DFT results

Ir1 Pb1 Sn1 (P4/nmm), 1/1 superlattice
functional: GGA-PBEsol
optical reflectance for 589 nm light: 61.47 %
589 nm refractive index: 2.854
imaginary part of the refractive index at 589 nm: 3.843
193 nm refractive index: 1.281
imaginary part of the refractive index at 193 nm: 2.298

NbAs (Pnma), on the lattice of MoAs
functional: MGGAC
optical reflectance for 589 nm light: 47.12 %
589 nm refractive index: 3.479
imaginary part of the refractive index at 589 nm: 2.501
193 nm refractive index: 2.221
imaginary part of the refractive index at 193 nm: 2.395

C1 Ga1 V3 (Cmcm), pressurized to 3 GPa
functional: GGA-PBEsol
optical reflectance for 589 nm light: 49.18 %
589 nm refractive index: 3.308
imaginary part of the refractive index at 589 nm: 2.734
193 nm refractive index: 1.900
imaginary part of the refractive index at 193 nm: 2.216

Hf2Co2Zn (Immm)
functional: GGA-PBEsol
optical reflectance for 589 nm light: 55.54 %
193 nm refractive index: 1.346

Fe1 Ga5 Ta1 (P4/mmm)
functional: AM05
optical reflectance for 589 nm light: 52.45 %
589 nm refractive index: 3.308
imaginary part of the refractive index at 589 nm: 3.045
193 nm refractive index: 1.253
imaginary part of the refractive index at 193 nm: 3.068